Ti2Ni2GeSi (Pmc21)
functional: DFT (r2SCAN)
conventional cell volume (12 atoms): 160.0 Å³

Nb2S (Cmcm)
functional: r²SCAN+D4
conventional cell volume (Z = 4): 199.9 Å³

NiSi3P4 (I-42m)
functional: DFT (LDA)
unit cell volume (Z = 2): 272.5 Å³
volume per atom: 17.03 Å³

GaSiP (P21)
functional: hybrid DFT (HSE06)
unit cell volume: 131.2 Å³
number of atoms in the cell: 6

Ta8C5 (R-3m)
functional: PET-MAD-S 1.6 (machine-learned potential)
conventional cell volume (hexagonal axes, Z = 3): 510.9 Å³
volume per atom: 13.10 Å³

PtAg3 (I4/mmm)
functional: EAM (force field)
unit cell volume: 126.8 Å³
number of formula units Z: 2
volume per atom: 15.85 Å³

CuIn3Ir2S8 (Imm2)
functional: DFT (r2SCAN)
volume of the unit cell (28 atoms): 561.1 Å³

YPt5Al2 (I4/mmm)
functional: DFT (r2SCAN)
volume of the unit cell (Z = 2): 253.4 Å³
volume per atom: 15.84 Å³

CsNaSe (F-43m)
functional: MACE-MPA-0 (machine-learned potential)
unit cell volume: 506.8 Å³
number of atoms in the cell: 12

MnAu2Ag6 (P-1)
functional: SevenNet-l3i5 (machine-learned potential)
cell volume V: 160.0 Å³
number of formula units Z: 1

Al6AsN5 (P31m)
functional: PET-OMAD-S (machine-learned potential)
cell volume (12 atoms): 143.7 Å³
volume per atom: 11.97 Å³

SrPdP (Amm2)
functional: HISS
unit cell volume (Z = 2): 131.5 Å³
volume per atom: 21.92 Å³

Bi2Ge4Se7 (Cm)
functional: r²SCAN+D4
unit cell volume: 1323 Å³
number of formula units Z: 4
volume per atom: 25.44 Å³

Zn3S2Se (R3m)
functional: DFT (PBEsol)
unit cell volume (hexagonal axes): 363.3 Å³
number of atoms in the cell: 18

silica (SiO2) (I-4)
functional: DFT (LDA)
cell volume V (Z = 8): 376.3 Å³

NbPdS3 (C2/m)
functional: r²SCAN+rVV10
volume of the conventional unit cell: 385.0 Å³
number of formula units Z: 4
volume per atom: 19.25 Å³

CaThF6 (Cmmm)
functional: DFT (r2SCAN)
cell volume V: 406.1 Å³
number of atoms in the cell: 32
volume per atom: 12.69 Å³

MgCdS2 (I-42d)
functional: PET-MAD-S 1.6 (machine-learned potential)
volume of the unit cell: 383.0 Å³
number of formula units Z: 4

TiNbN2 (P4/mmm)
functional: DFT (PBEsol)
unit cell volume (4 atoms): 39.80 Å³
volume per atom: 9.950 Å³

Rb2PtTeSe (Imm2)
functional: r²SCAN+rVV10
unit cell volume (Z = 2): 315.4 Å³

Sr2SbBr (R-3m)
functional: DFT (r2SCAN)
volume of the conventional unit cell (hexagonal axes): 444.4 Å³
number of atoms in the cell: 12

Sc5Ru6Al (Immm)
functional: DFT (r2SCAN)
unit cell volume (Z = 2): 378.2 Å³
volume per atom: 15.76 Å³

Mg3In13 (Amm2)
functional: DFT (r2SCAN)
cell volume (32 atoms): 797.1 Å³

AgSnP (R3m)
functional: DFT (r2SCAN)
volume of the unit cell (hexagonal axes, 9 atoms): 243.8 Å³

ZrNCl (R-3m)
functional: HSE06+D3
cell volume (hexagonal axes): 299.5 Å³
number of formula units Z: 6

RbMgFeF6 (Ima2)
functional: r²SCAN+U
volume of the unit cell: 549.4 Å³
number of formula units Z: 4

SnWS4 (P-6m2)
functional: BEEF-vdW
unit cell volume (Z = 1): 133.1 Å³

Rh2PtBe4 (I4/mmm)
functional: r²SCAN+rVV10
unit cell volume: 144.8 Å³
number of formula units Z: 2
volume per atom: 10.34 Å³

In5AlP4As2 (P3m1)
functional: DFT (r2SCAN)
cell volume V: 312.6 Å³
number of atoms in the cell: 12

ScY (P-6m2)
functional: MACE-MPA-0 (machine-learned potential)
cell volume V (2 atoms): 57.14 Å³

WRh3As5 (P21)
functional: r²SCAN+rVV10
unit-cell volume (72 atoms): 1176 Å³

AgCuNiSn (Pmmm)
functional: PET-OMat-S (machine-learned potential)
cell volume (4 atoms): 61.46 Å³